Calculated properties

TiTa$_{15}$ (space group Pm-3m) was studied in PET-OMat-S (machine-learned potential), where its unit cell volume (Z = 1) equals 290.9 Å³.
Within r2SCAN, Mg$_2$Ru$_2$P (space group P4/mbm) is found to have a unit cell volume (Z = 2) of 156.4 Å³ and a volume per atom of 15.64 Å³.
Pb$_5$Se$_4$Te (space group P6$_3$/mmc) was studied in GFN1-xTB (tight binding), where its unit cell volume (20 atoms) equals 672.5 Å³ and its volume per atom equals 33.63 Å³.
Within r2SCAN, CoNi$_2$Be$_3$ (space group P-3m1) is found to have a unit cell volume of 51.36 Å³, a number of atoms in the cell of 6 and a volume per atom of 8.560 Å³.
Sc$_3$Au$_4$Zn$_2$ (space group I4/mmm) was studied in r2SCAN, where its unit cell volume (Z = 2) equals 321.7 Å³ and its volume per atom equals 17.87 Å³.
Mn$_3$RhH (space group P6$_3$/mmc) was studied in r2SCAN, where its unit cell volume (10 atoms) equals 116.3 Å³.
AuScTe3 (space group R-3m) was studied in r2SCAN+rVV10, where its unit cell volume (hexagonal axes) equals 876.0 Å³ and its number of atoms in the cell equals 30.
CoNi$_4$ (space group R-3m) was studied in r2SCAN, where its unit cell volume (hexagonal axes, 15 atoms) equals 158.2 Å³.
P$_4$S$_5$I$_2$ (space group P1) was studied in r2SCAN+D4, where its unit cell volume (Z = 1) equals 334.2 Å³.
Within HSE06, Rh3ReAs4 (space group Pm) is found to have a unit cell volume (Z = 1) of 122.6 Å³.
Within r2SCAN+rVV10, Mo$_3$As$_5$ (space group C2/m) is found to have a unit cell volume (96 atoms) of 1594 Å³ and a volume per atom of 16.60 Å³.
Within r2SCAN+D3(BJ)-ATM, Li$_2$HgSiS$_3$Se (space group Cm) is found to have a unit cell volume of 336.5 Å³, a number of atoms in the cell of 16 and a volume per atom of 21.03 Å³.
Within PBEsol, tetragonal NbHfSr₂O₆ (space group P4/m, No. 83) is found to have a unit cell volume (Z = 1) of 131.6 Å³ and a volume per atom of 13.16 Å³.
Within SevenNet-l3i5+D3(BJ) (machine-learned potential), BiTeF (space group P3m1) is found to have a unit cell volume (Z = 1) of 73.95 Å³.
Ba$_4$LiZn (space group P4/mmm) was studied in vdW-DF-cx, where its unit cell volume equals 256.2 Å³, its number of formula units Z equals 1 and its volume per atom equals 42.70 Å³.
Ag$_2$Al (space group Cmmm) was studied in PBEsol, where its unit cell volume equals 193.1 Å³ and its number of atoms in the cell equals 12.
CoGa2TiO6 (space group Ibca) was studied in r2SCAN+U, where its unit cell volume (Z = 8) equals 821.6 Å³ and its volume per atom equals 10.27 Å³.
MnGaSi (space group I4/mmm) was studied in PBEsol, where its unit cell volume (Z = 4) equals 157.9 Å³.
Within LDA, Ta (space group I4/mmm) is found to have a unit cell volume (2 atoms) of 35.23 Å³.
Ta$_3$AlC$_2$ MAX phase was studied in MACE-MPA-0 (machine-learned potential), where its unit cell volume (Z = 2) equals 157.8 Å³.
Within r2SCAN+rVV10, Rb$_5$AgI$_4$ (space group I4/mmm) is found to have a unit cell volume (20 atoms) of 964.6 Å³.
TiWN$_2$ (space group P-6) was studied in SevenNet-l3i5 (machine-learned potential), where its unit cell volume equals 130.2 Å³ and its number of formula units Z equals 3.
Within PET-MAD-S 1.6 (machine-learned potential), PtPd3Ge2Si2 (space group Pm) is found to have a unit cell volume of 124.5 Å³ and a number of formula units Z of 1.
NaCr$_3$O$_8$ (space group C2/m) was studied in r2SCAN, where its unit cell volume (24 atoms) equals 313.4 Å³.